DFT results

PET-MAD-S 1.6+D3(BJ) (machine-learned potential) predicts that Sn3N4 (space group I-43d) has a conventional cell volume of 413.9 Å³, a number of formula units Z of 4 and a volume per atom of 14.78 Å³.
GGA-PBEsol predicts that Hg2Cd2S2TeSe (space group P4/mmm) has a conventional cell volume of 180.7 Å³ and a number of formula units Z of 1.
GGA-PBEsol gives SrIBr (space group Pnma) a conventional cell volume of 385.5 Å³ and a number of atoms in the cell of 12.
SevenNet-0 (machine-learned potential) gives Fe2PtPd (space group P4/mmm) a conventional cell volume (Z = 1) of 55.58 Å³.